Calculated properties

Mobile holes (h⁺) in Cd(CH4N2S)2(SCN)2·2H2O [P-1, triclinic] was studied in r2SCAN with spin–orbit coupling (remark: The holes are so heavy that they may hop rather than move in bands, which the calculation assumes), where its Seebeck coefficient (1e+18 cm⁻³ doping, 600 K) equals 733 μV K⁻¹, its Seebeck coefficient (1e+19 cm⁻³ doping, 600 K) equals 534 μV K⁻¹, its Seebeck coefficient (1e+20 cm⁻³ doping, 600 K) equals 335 μV K⁻¹ and its Seebeck coefficient (1e+21 cm⁻³ doping, 600 K) equals 129 μV K⁻¹.